Q: What does r2SCAN give for a HfZn2/3C-SiC(001) Schottky contact?
A: The specific interface energy γi is 1.61 J/m^2.

Task: estimate the r2SCAN result for Os on AlSb(001).
Answer: specific interface energy γi 1.53 J/m^2

Q: What does r2SCAN give for a ZrRu/AlN(10-10) Schottky contact?
A: The specific interface energy γi is 2.34 J/m^2.

Q: What does r2SCAN give for a ZrN/Si(001) Schottky contact?
A: The specific interface energy γi is 1.99 J/m^2.